Simulation summary

compound  symmetry  theory  result
trigonal Ti3V3Al2C4  P3m1, No. 156  PET-OMAD-S (machine-learned potential)  unit cell volume 137.5 Å³; number of atoms in the cell 12; volume per atom 11.46 Å³
tetragonal TaVO5  P4/n, No. 85  r2SCAN  unit cell volume 184.9 Å³; number of formula units Z 2; volume per atom 13.21 Å³
tetragonal TiAuGa2  P4/mmm, No. 123  r2SCAN  unit cell volume 63.60 Å³; number of formula units Z 1
orthorhombic Ti2NbVSi8  C222, No. 21  r2SCAN  unit cell volume 330.0 Å³; number of formula units Z 2
triclinic Li2Sr2BrCl5  P1, No. 1  MACE-MPA-0 (machine-learned potential)  unit cell volume 272.8 Å³; number of formula units Z 1; volume per atom 27.28 Å³
ErPdPb  P-62m  r2SCAN  unit cell volume 198.7 Å³; number of formula units Z 3; volume per atom 22.08 Å³
tetragonal ordered AlP0.2As0.8  I-4m2, No. 119  PBEsol  unit cell volume (20 atoms) 446.8 Å³; volume per atom 22.34 Å³
monoclinic AgAuIn2O4  P2/m, No. 10  r2SCAN  unit cell volume 118.0 Å³; number of atoms in the cell 8
orthorhombic ordered Cs0.5K2.5OI  Cmmm, No. 65  r2SCAN+rVV10  unit cell volume 615.2 Å³; number of atoms in the cell 20
orthorhombic TaNbSi  Pnma, No. 62  r2SCAN  unit cell volume 196.8 Å³; number of atoms in the cell 12
rhombohedral Al5Ga2N7  R3m, No. 160  PET-OMat-S (machine-learned potential)  unit cell volume (hexagonal axes) 460.5 Å³; number of formula units Z 3; volume per atom 10.96 Å³
monoclinic TiSTe  P2/m, No. 10  LDA  unit cell volume 128.2 Å³; number of formula units Z 2